Calculated properties

formula, symmetry, case, theory, remark, result
Mg3CrN4, Pmn21, -, r2SCAN, -, largest shear thickness coupling k2 10.8 %; largest clamped film e31f 1.33 C/m²; largest harvesting figure 15.6 GPa
Sr₂B₅O₉(OH)·H₂O, #1, -, r2SCAN, signs depend on the cell's orientation, piezoelectric stress coefficient (e31) 0.05 C/m²; piezoelectric stress coefficient (e32) 0.10 C/m²; piezoelectric stress coefficient (e33) -0.12 C/m²; piezoelectric stress coefficient (e34) 0.04 C/m²; piezoelectric stress coefficient (e35) 0.14 C/m²; piezoelectric stress coefficient (e36) 0.07 C/m²
ScRuRh₂B, #123, -, r2SCAN, -, quadrupole coupling size (B) 0.174 MHz; highest NQR line (B) 0.087 MHz
Sc2Hf2O7, C2/m, -, SevenNet-l3i5 (machine-learned potential), -, formation energy -3.4 eV per atom
Sr3Mg2Li2As4, P-3m1, -, r2SCAN+rVV10, -, volume 24 Å³ per atom
CuPdSbSe₃, #19, -, r2SCAN, -, elastic constant (C44) 14.9 GPa; elastic constant (C55) 24.3 GPa; elastic constant (C66) 24.5 GPa
Sr₂LaTa₃O₁₁, #71, "(1 0 0) face, Sr₂LaTa₃O₁₁-terminated, with Sr₂LaTa₃O₁₁ beneath, from the bulk band edges", r2SCAN, -, surface electron affinity 1.9 eV
Na₄P₂S₆, #12, electrons in the conduction band, r2SCAN with spin–orbit coupling, -, highest power factor over relaxation time (300 K) 6.2 ×10¹⁰ W/(m K² s); highest power factor over relaxation time (600 K) 16 ×10¹⁰ W/(m K² s); highest power factor over relaxation time (900 K) 23 ×10¹⁰ W/(m K² s)